Calculated properties

When KTl2Bi (Fm-3m) is calculated with DFT (PBE), the volume of the unit cell (16 atoms) is 542.0 Å³ and the volume per atom is 33.88 Å³.
We ran DFT (r2SCAN) on GaAl4PAs4 (R3m) and found that its cell volume (hexagonal axes) is 671.1 Å³ and its number of formula units Z is 3.
We ran DFT (PBE) on Ba2Pt (Fm-3m) and found that its unit cell volume (12 atoms) is 458.0 Å³.
When monoclinic Ga2O3 is calculated with MACE-MPA-0+D3(BJ) (machine-learned potential), the unit-cell volume is 214.4 Å³ and the number of atoms in the cell is 20.
When ordered MgHf0.5Zr0.5Ni2 (Cmmm) is calculated with DFT (PBEsol), the cell volume V is 234.8 Å³ and the number of atoms in the cell is 16.
When KLuSe2 (P-3m1) is calculated with DFT (r2SCAN), the cell volume V (4 atoms) is 112.9 Å³.
We ran MACE-MPA-0 (machine-learned potential) on Cd3Ge (Fm-3m) and found that its cell volume V is 362.0 Å³ and its number of atoms in the cell is 16.
We ran SCAN+rVV10 on GaAl5P5As (Cm) and found that its unit cell volume is 496.4 Å³ and its number of atoms in the cell is 24.